First-principles data

| Compound | Symmetry | Method | Result |
|---|---|---|---|
| tetragonal PbLaAlO4 | #107 | r2SCAN+rVV10 | cell volume (14 atoms) 178.4 Å³ |
| orthorhombic Na2SeO4 | #70 | DFT (PBE) | unit cell volume (56 atoms) 819.8 Å³ |
| ferroelectric orthorhombic HfO2 | - | r2SCAN meta-GGA | unit cell volume (Z = 4) 133.0 Å³ |
| tetragonal In4PN2Sb | #115 | MS-B86bl | volume of the unit cell 179.5 Å³; number of formula units Z 1 |
| WGe2 | P6222 | r2SCAN meta-GGA | unit-cell volume (9 atoms) 135.6 Å³ |
| monoclinic Hf3W3C5 | #8 | MACE-MPA-0 (machine-learned potential) | cell volume V (22 atoms) 268.2 Å³ |
| rhombohedral NaBiHf2O6 | #146 | DFT (PBEsol) | cell volume V (hexagonal axes, Z = 3) 399.0 Å³; volume per atom 13.30 Å³ |
| rhombohedral Sr7CaP4 | #160 | r2SCAN meta-GGA | cell volume (hexagonal axes) 1509 Å³; number of formula units Z 3 |
| tetragonal SrCuSn | #129 | r2SCAN+SOC | cell volume V 155.5 Å³; number of formula units Z 2; volume per atom 25.92 Å³ |
| tetragonal TaNbIr2 | #123 | DFT (PBEsol) | cell volume 62.38 Å³; number of formula units Z 1 |
| hexagonal Ba3SrNb2O9 | #194 | PET-OMat-S (machine-learned potential) | volume of the conventional unit cell (30 atoms) 518.4 Å³ |
| tetragonal Ta4Nb7Mo | #139 | SevenNet-l3i5 (machine-learned potential) | conventional cell volume 435.1 Å³; number of formula units Z 2; volume per atom 18.13 Å³ |
| orthorhombic ZrSnGe2O8 | #21 | vdW-DF-C09 | cell volume V 305.7 Å³; number of atoms in the cell 24 |
| monoclinic MnFe5 | #10 | PET-OMat-S (machine-learned potential) | cell volume (Z = 1) 67.67 Å³; volume per atom 11.28 Å³ |
| tetragonal YbNbO4 | #141 | DFT (PBEsol) | unit cell volume 330.9 Å³; number of atoms in the cell 24; volume per atom 13.79 Å³ |
| orthorhombic MgCdInBi | #47 | r2SCAN meta-GGA | cell volume 101.8 Å³; number of atoms in the cell 4 |
| monoclinic RbV5Se8 | #12 | r2SCAN+rVV10 | cell volume V 590.2 Å³; number of formula units Z 2; volume per atom 21.08 Å³ |
| orthorhombic AcCoO3 | #74 | r2SCAN+U | cell volume (20 atoms) 241.4 Å³; volume per atom 12.07 Å³ |
| tetragonal LaScC2 | #131 | r2SCAN+rVV10 | volume of the unit cell 137.4 Å³; number of atoms in the cell 8 |
| rhombohedral PbCd5Te6 | #146 | DFT (PBEsol) | cell volume V (hexagonal axes, 36 atoms) 1294 Å³ |
| rhombohedral VGe2Sb | #160 | DFT (PBEsol) | cell volume V (hexagonal axes, Z = 3) 230.1 Å³ |
| trigonal InBN2 | #156 | TPSS | unit cell volume 42.62 Å³; number of formula units Z 1 |
| tetragonal Ti10Zn8GaGe | #139 | PET-MAD-S 1.6 (machine-learned potential) | unit-cell volume (40 atoms) 609.0 Å³ |
| Ag3Cu3NAs | Pmmm | DFT (PBE) | volume of the unit cell (Z = 1) 183.9 Å³; volume per atom 22.99 Å³ |